DFT results

We ran r2SCAN+rVV10 on Cs2PdO2 (space group Immm) and found that its magnetic moment per formula unit is 0.00 μB.
When Gd$_2$Al (space group Pnma) is calculated with r²SCAN, the net moment is 15.28 μB/formula unit.
When NaBi3O6 (space group C2/m) is calculated with rev-vdW-DF2, the total magnetic moment is 0.00 μB per formula unit.
We ran r²SCAN on RbMn$_4$VO$_7$ (space group Cmc2$_1$) and found that its total magnetic moment is 0.00 μB/formula unit.